Computed values

1. Pb1 Rh4 Sc2 Zn1 (R-3m): HSE06 hybrid DFT cell volume (hexagonal axes, 24 atoms) 380.3 Å³
2. Ba3 O8 Sr1 Zr2 (Amm2): MACE-MPA-0 (machine-learned potential) unit cell volume 482.1 Å³, number of atoms in the cell 28, volume per atom 17.22 Å³
3. Sc2ZnSb (Amm2): DFT (PBEsol) volume of the conventional unit cell 166.9 Å³, number of formula units Z 2
4. AgCu2LaBi2 (P-3m1): vdW-DF-C09 conventional cell volume (6 atoms) 132.2 Å³, volume per atom 22.04 Å³
5. α-Pt$_{2}$Si: HSE12 unit cell volume (6 atoms) 91.58 Å³, volume per atom 15.26 Å³
6. Al1 Co2 Lu2 (Immm): r2SCAN meta-GGA unit cell volume 174.6 Å³, number of atoms in the cell 10
7. ordered In$_{0.5}$Ga$_{0.5}$S (Pmn2$_{1}$): DFT (PBEsol) (remark: doubtful: it relaxed to a cell whose proportions differ from the given one's by over 8%) cell volume V (8 atoms) 169.5 Å³
8. B1 Ga1 N4 Y2 (P3m1): PET-OMat-S (machine-learned potential) cell volume V 112.6 Å³, number of formula units Z 1
9. Cu3 In2 Pd4 (C2/m): r2SCAN meta-GGA volume of the conventional unit cell 268.5 Å³, number of formula units Z 2
10. As1 Rh2 Sn1 (P2$_{1}$/c): r2SCAN+rVV10 cell volume V (Z = 4) 266.9 Å³
11. La1 Ni1 Sb1 (P6$_{3}$/mmc): r2SCAN meta-GGA unit cell volume 286.2 Å³, number of formula units Z 4
12. O1 Pb1 Sb2 Sr3 (I4mm): r2SCAN meta-GGA volume of the unit cell (14 atoms) 418.9 Å³